Calculated properties

Compound, Symmetry, Theory, Result
Ag3 Al1 Ba2 Sn4, P4̄m2, DFT (r2SCAN), distance to the convex hull 15 meV per atom; E_coh 3.36 eV atom⁻¹; DOS at the Fermi level 0.41 per eV per atom; band-structure Sommerfeld coefficient γ_band 9.7 mJ/(mol K²); mass per unit volume 6.85 g/cm³; energy of formation including the spin-orbit interaction -0.429 eV atom⁻¹
Zr2IrSi, P21/m, DFT (r2SCAN), distance to the convex hull 67 meV per atom; E_coh 6.74 eV atom⁻¹; DOS at the Fermi level 0.85 per eV per atom; band-structure Sommerfeld coefficient γ_band 8.00 mJ/(mol K²); mass per unit volume 8.92 g/cm³; energy of formation including the spin-orbit interaction -0.950 eV atom⁻¹
Bi1 In1 Ir1 O6, P3̄1c, DFT (r2SCAN), distance to the convex hull 60 meV per atom; E_coh 4.36 eV atom⁻¹; DOS at the Fermi level 0.04 per eV per atom; band-structure Sommerfeld coefficient γ_band 0.90 mJ/(mol K²); mass per unit volume 8.43 g/cm³; energy of formation including the spin-orbit interaction -1.104 eV atom⁻¹
B10 Ni19 Tb3, C2/m, DFT (r2SCAN), distance to the convex hull 11 meV per atom; DOS at the Fermi level 0.52 per eV per atom; band-structure Sommerfeld coefficient γ_band 39.0 mJ/(mol K²); mass per unit volume 8.70 g/cm³
Mn1 Nb4 W3, P4/mmm, DFT (r2SCAN), distance to the convex hull 54 meV per atom; E_coh 6.60 eV atom⁻¹; DOS at the Fermi level 0.65 per eV per atom; band-structure Sommerfeld coefficient γ_band 12.32 mJ/(mol K²); mass per unit volume 12.31 g/cm³; energy of formation including the spin-orbit interaction 0.013 eV atom⁻¹
Ge1 Mg1 Ru1, Pnma, DFT (r2SCAN), distance to the convex hull 38 meV per atom; E_coh 4.30 eV atom⁻¹; DOS at the Fermi level 0.41 per eV per atom; band-structure Sommerfeld coefficient γ_band 2.85 mJ/(mol K²); mass per unit volume 6.74 g/cm³
Ga1 Mg1 Sc2, P4/mmm, DFT (r2SCAN), distance to the convex hull 52 meV per atom; E_coh 3.51 eV atom⁻¹; DOS at the Fermi level 0.59 per eV per atom; band-structure Sommerfeld coefficient γ_band 5.60 mJ/(mol K²); mass per unit volume 3.69 g/cm³
Pd1 Ti2 Zn8, C2/m, DFT (r2SCAN), distance to the convex hull 95 meV per atom; E_coh 2.50 eV atom⁻¹; DOS at the Fermi level 0.38 per eV per atom; band-structure Sommerfeld coefficient γ_band 9.7 mJ/(mol K²); mass per unit volume 7.56 g/cm³
Co1 P2 Sc6, P6̄2m, DFT (r2SCAN), distance to the convex hull 37 meV per atom; E_coh 4.78 eV atom⁻¹; DOS at the Fermi level 0.51 per eV per atom; band-structure Sommerfeld coefficient γ_band 10.89 mJ/(mol K²); mass per unit volume 3.83 g/cm³
Sc2ZnGa9, P4/mmm, DFT (r2SCAN), distance to the convex hull 83 meV per atom; E_coh 3.19 eV atom⁻¹; DOS at the Fermi level 0.41 per eV per atom; band-structure Sommerfeld coefficient γ_band 11.8 mJ/(mol K²); mass per unit volume 6.39 g/cm³
F9 K1 Zn3, P6/mmm, DFT (r2SCAN), distance to the convex hull 39 meV per atom; E_coh 3.28 eV atom⁻¹; DOS at the Fermi level 0.36 per eV per atom; band-structure Sommerfeld coefficient γ_band 10.9 mJ/(mol K²); mass per unit volume 3.78 g/cm³
Ge2 Mg4 Pd1 Rh1, P6̄m2, DFT (r2SCAN), distance to the convex hull 46 meV per atom; E_coh 3.51 eV atom⁻¹; DOS at the Fermi level 0.17 per eV per atom; band-structure Sommerfeld coefficient γ_band 3.20 mJ/(mol K²); mass per unit volume 5.35 g/cm³